First-principles data

When BaZn2V2O8 (P-3, no. 147) is calculated with DFT-r2SCAN, the electrons per atom (filled shells, Ba 5p) is 5.9, the band centre from the valence band top (filled shells, Ba 5p) is -10.10 eV, the electrons per atom (filled shells, Zn 3d) is 9.9, the band centre from the valence band top (filled shells, Zn 3d) is -3.91 eV, the electrons per atom (filled shells, V 3d) is 3.0 and the band centre from the valence band top (filled shells, V 3d) is -2.82 eV.
When TiPtAu (P4/nmm, no. 129) is calculated with SG4, the formation energy is -0.73 eV/atom.
When ScZn2SbS3O3 (P1, no. 1) is calculated with DFT (LDA) (remark: doubtful: it includes the strain energy of another functional's geometry), the formation energy is -1.47 eV/atom.
When MgHf3In4 (Pmna) is calculated with DFT-r2SCAN, the plasma frequency is 2.44 eV, the rms Fermi velocity is 3.16 ×10⁵ m/s, the resistivity times mean free path is 28.2 ×10⁻¹⁶ Ω m², the lowest plasma frequency is 2.20 eV, the highest plasma frequency is 2.82 eV and the resistivity times mean free path along best axis is 22.2 ×10⁻¹⁶ Ω m².
When SnRuSbO6 (P42nm, no. 102) is calculated with DFT-HSE06, the calculated least direct gap is 1.63 eV.
When amorphous Si85Y10Ta5 oxynitride with 21% N is calculated with a learned potential, the density is 3.040 g/cm³, the number density is 73.217 atoms/nm³ and the mean coordination of the cations is 4.262.
When WO(AsO4) (C2/c) is calculated with DFT-HSE06, the sizes of the largest moments within atomic spheres (W) is 0.41 μB.
We ran DFT-r2SCAN on Lu4Ir7Ge6 (Im-3m, no. 229) and found that its states at Fermi level with spin-orbit coupling is 0.32 per eV per atom.
When the (011) CaCTeO5 surface (Pbca, no. 61) (terminated by Ca over CaTeO, from the bulk band edges) is calculated with DFT-HSE06, the surface electron affinity is 0.92 eV.
We ran r2SCAN+U on Mn3Cr(PO4)6 (R3) and found that its bulk modulus is 75 GPa.
When Na2RaCoV2O8 (P-3) is calculated with r2SCAN+U, the other spins edge below the valence band top is 0.53 eV and the other spins edge above the conduction band bottom is 0.43 eV.
We ran r2SCAN + SOC on CB electrons in rock-salt AgF (remark: The undoped crystal's own electrons and holes change the coefficient by 10 μV/K or more up to 10²⁰ per cm³ at 300 K, up to 10²⁰ at 600 K and up to 10²⁰ at 900 K, and the second set's often at heavier doping and lower temperature too. Those values, of which some even have their sign reversed, hang on the overlap, and on giving electrons and holes the same relaxation time. r2SCAN can close a real gap. HSE06 gives these bands a gap of 1.31 eV) and found that its Seebeck coefficient at 600 K (doping 1e+18 per cm³) is 21 μV/K, its Seebeck coefficient at 600 K (doping 1e+19 per cm³) is 17 μV/K and its Seebeck coefficient at 600 K (doping 1e+20 per cm³) is -16 μV/K.
When AuTi2S4 (Fd-3m, no. 227) is calculated with DFT-r2SCAN, the interband ε2 (3 eV) is 7.3 and the interband ε2 (5 eV) is 8.6.
When GdMoO5 (P21/c) is calculated with DFT-r2SCAN, the mean Bader charge (Gd) is 2.26 e, the mean Bader charge (Mo) is 2.76 e and the mean Bader charge (O) is -1.00 e.
When RbNbF5 (C2/c, no. 15) is calculated with DFT-r2SCAN, the site moments (Nb) is 0.47 μB.
We ran DFT-r2SCAN on the (110) Hf2ReIr surface (Fm-3m, no. 225) and found that its work function is 4.53 eV.